DFT results

crystal; space group; functional; states at the Fermi level per eV per atom of its element (Ba 5d); states at the Fermi level per eV per atom of its element (Au 5d); states at the Fermi level per eV per atom of its element (Zn 3d)
Ba3Au2Zn4; C2/m, #12; r²SCAN; 0.85; 0.042; 0.005